Calculated properties

crystal & symmetry & case & measured & functional & result \\
\hline
tetragonal Ag₄Au₅ & I4/mmm, #139 & - & - & DFT (r2SCAN) & energy above hull (E_hull) 2 meV atom⁻¹; crystal binding energy relative to isolated atoms 3.25 eV atom⁻¹; Fermi-level density of states 0.24 per eV per atom; bare electronic specific heat coefficient γ 5.04 mJ/(mol K²); theoretical density 15.02 g/cm³; formation energy per atom including spin-orbit coupling -0.070 eV atom⁻¹ \\
cubic HfFe₂Al & Fm3̄m, #225 & +2% strain along the [110] axis, no transverse cell relaxation & - & PBEsol+DMFT & γ_el 26.664 mJ/(mol K²) \\
Th2S3-type Ti₂O₃ & Pnma, #62 & - & Ti2O3 (R-3c): standard entropy = 18.83 cal/(mol K) (298 K, low-temperature calorimetry) & r2SCAN+U & vibrational entropy S_vib at T = 50 K 1.0 J/(mol K); vibrational entropy S_vib at T = 100 K 9.0 J/(mol K); vibrational entropy S_vib at T = 200 K 40.0 J/(mol K); vibrational entropy S_vib at T = 298 K 72.0 J/(mol K); vibrational entropy S_vib at T = 600 K 145.5 J/(mol K); vibrational entropy S_vib at T = 1000 K 206.0 J/(mol K) \\
tetragonal Al₂AsP & I4̄2d, #122 & - & - & DFT (r2SCAN) & vibrational entropy S_vib at T = 50 K 6.0 J/(mol K); vibrational entropy S_vib at T = 100 K 24.0 J/(mol K); vibrational entropy S_vib at T = 200 K 62.4 J/(mol K); vibrational entropy S_vib at T = 298 K 93.6 J/(mol K); vibrational entropy S_vib at T = 600 K 157.6 J/(mol K); vibrational entropy S_vib at T = 1000 K 207.2 J/(mol K) \\